Computed values

| Compound | Space group | Method | Result |
|---|---|---|---|
| Na₃Sr₂MoO₆ | C2/m | r²SCAN+U | EFG tensor eigenvalue V_zz for Sr 7.65 ×10²¹ V/m²; Sr quadrupolar asymmetry parameter η_Q 0.37; magnitude of C_Q(Sr) 56.4 MHz; highest NQR transition frequency for Sr 9.30 MHz; EFG tensor eigenvalue V_zz for Mo 15.3 ×10²¹ V/m²; Mo quadrupolar asymmetry parameter η_Q 0.33 |
| tetragonal spinel Zn₂GeO₄ | - | r2SCAN | EFG tensor eigenvalue V_zz for Ge 1.26 ×10²¹ V/m²; Ge quadrupolar asymmetry parameter η_Q 0.52; magnitude of C_Q(Ge) 5.99 MHz; highest NQR transition frequency for Ge 0.975 MHz |
| MgCoSb | R-3m | r2SCAN | EFG tensor eigenvalue V_zz for Mg -0.18 ×10²¹ V/m²; Mg quadrupolar asymmetry parameter η_Q 0.16; magnitude of C_Q(Mg) 0.863 MHz; highest NQR transition frequency for Mg 0.257 MHz; EFG tensor eigenvalue V_zz for Co 0.59 ×10²¹ V/m²; Co quadrupolar asymmetry parameter η_Q 0.29 |
| InNpCl₅ | C2/c | r²SCAN+U | EFG tensor eigenvalue V_zz for In -1.83 ×10²¹ V/m²; In quadrupolar asymmetry parameter η_Q 0.43; magnitude of C_Q(In) 34.1 MHz; highest NQR transition frequency for In 5.59 MHz |
| Na₃BiO(OH)₄·2H₂O | P-1 | r²SCAN+rVV10 | EFG tensor eigenvalue V_zz for Bi -77.5 ×10²¹ V/m²; Bi quadrupolar asymmetry parameter η_Q 0.14; magnitude of C_Q(Bi) 791 MHz; highest NQR transition frequency for Bi 132 MHz |
| Gd2Ta2O7Cl2 | C2/m | r2SCAN | EFG tensor eigenvalue V_zz for Gd 3.27 ×10²¹ V/m²; Gd quadrupolar asymmetry parameter η_Q 0.40; magnitude of C_Q(Gd) 101 MHz; highest NQR transition frequency for Gd 51.6 MHz; EFG tensor eigenvalue V_zz for Ta 13.8 ×10²¹ V/m²; Ta quadrupolar asymmetry parameter η_Q 0.01 |
| In₂TeS₂ | I4₁md | r²SCAN+rVV10 | EFG tensor eigenvalue V_zz for In -8.89 ×10²¹ V/m²; In quadrupolar asymmetry parameter η_Q 0.64; magnitude of C_Q(In) 166 MHz; highest NQR transition frequency for In 26.7 MHz; EFG tensor eigenvalue V_zz for Te -56.2 ×10²¹ V/m²; Te quadrupolar asymmetry parameter η_Q 0.20 |
| SrYB₁₂ | P4/mmm | r2SCAN | EFG tensor eigenvalue V_zz for Sr 0.24 ×10²¹ V/m²; Sr quadrupolar asymmetry parameter η_Q 0.00; magnitude of C_Q(Sr) 1.76 MHz; highest NQR transition frequency for Sr 0.294 MHz; EFG tensor eigenvalue V_zz for Y -0.18 ×10²¹ V/m²; Y quadrupolar asymmetry parameter η_Q 0.00 |
| Er4Rh7Sb6 | Im-3m | r2SCAN | EFG tensor eigenvalue V_zz for Sb 8.84 ×10²¹ V/m²; Sb quadrupolar asymmetry parameter η_Q 0.00; magnitude of C_Q(Sb) 116 MHz; highest NQR transition frequency for Sb 34.8 MHz |
| CsZnUSe3 | Cmcm | r²SCAN+rVV10 | EFG tensor eigenvalue V_zz for Cs 3.92 ×10²¹ V/m²; Cs quadrupolar asymmetry parameter η_Q 0.75; magnitude of C_Q(Cs) 0.325 MHz; highest NQR transition frequency for Cs 0.066 MHz; EFG tensor eigenvalue V_zz for Zn -4.07 ×10²¹ V/m²; Zn quadrupolar asymmetry parameter η_Q 0.21 |
| Pb2PuCl8 | C2/m | r²SCAN+rVV10 | EFG tensor eigenvalue V_zz for Pb -16.2 ×10²¹ V/m²; Pb quadrupolar asymmetry parameter η_Q 0.51 |
| Gd₂WO₆ | P2/c | r2SCAN | EFG tensor eigenvalue V_zz for W -27.3 ×10²¹ V/m²; W quadrupolar asymmetry parameter η_Q 0.37 |